First-principles data

1. K4Ba3Bi7O21 in P4/mmm: r²SCAN+rVV10 unit cell volume (Z = 1) 536.5 Å³
2. InAlSb2 in P-4m2: LDA volume of the unit cell 124.4 Å³, number of formula units Z 1
3. BaHoFe2O5 in P4/mmm: PBEsol conventional cell volume (9 atoms) 109.5 Å³
4. V4SiAs4 in Pmc21: r²SCAN+rVV10 cell volume (72 atoms) 1111 Å³
5. Mo2CuCo in P3m1: r²SCAN unit cell volume 55.19 Å³, number of atoms in the cell 4, volume per atom 13.80 Å³
6. Li2La2Ge2I3 in P-3m1: r²SCAN+rVV10 unit cell volume (9 atoms) 253.4 Å³, volume per atom 28.16 Å³
7. (PH4)Cl·3HF in P1: r²SCAN+rVV10 unit cell volume 131.5 Å³, number of atoms in the cell 12
8. HfZrGe2O8 in I-4: MACE-MPA-0 (machine-learned potential) unit cell volume 257.2 Å³, number of formula units Z 2
9. Ca2WSeO8 in I-4: PET-OMAD-S (machine-learned potential) unit cell volume (24 atoms) 301.2 Å³
10. Dy3Er3Pb2B2 in Amm2: r²SCAN volume of the unit cell 501.8 Å³, number of formula units Z 2, volume per atom 25.09 Å³
11. molybdenum triselenide (MoSe3) in Imma: HSE06 unit cell volume (Z = 4) 358.2 Å³, volume per atom 22.39 Å³
12. KBiTi2O6 in Fm-3m: PBE volume of the unit cell (40 atoms) 482.3 Å³, volume per atom 12.06 Å³